Calculated properties

As₃Ga₂In₂P [Cm]
functional: SevenNet-l3i5 (machine-learned potential)
unit-cell volume: 414.9 Å³
number of atoms in the cell: 16

intermetallic LaRu₂Al [R3̄m]
functional: DFT (r2SCAN)
cell volume V (hexagonal axes, Z = 9): 663.8 Å³
volume per atom: 18.44 Å³

titanium molybdenum nitride (TiMoN₂) [P3̄m1]
functional: SevenNet-l3i5 (machine-learned potential)
unit cell volume: 40.52 Å³
number of atoms in the cell: 4

CMg₂Na₂S [P4mm]
functional: DFT (PBEsol)
cell volume V: 107.8 Å³
number of formula units Z: 1
volume per atom: 17.96 Å³